We ran GGA-PBEsol on SrZn2GaSi (I4mm) (+2.4% uniaxial strain along [100], other dimensions held) and found that its density of states within about 0.2 eV of the Fermi level is 0.252 states/eV per atom, its energy relative to the unstrained cell is 3.908 meV/atom and its uniaxial stress, positive in tension is 2.741 GPa.

When SrPt4Ag (F-43m) (on the lattice of CaPt4Ag) is calculated with optB88-vdW, the density of states within about 0.2 eV of the Fermi level is 0.604 states/eV per atom.

We ran HSE06 on Hf$_2$ZrCN (R3m) and found that its density of states within about 0.2 eV of the Fermi level is 0.497 states/eV per atom.

When MgHf2Au3 (P4/mmm) (at 10 GPa) is calculated with r²SCAN, the density of states within about 0.2 eV of the Fermi level is 0.671 states/eV per atom.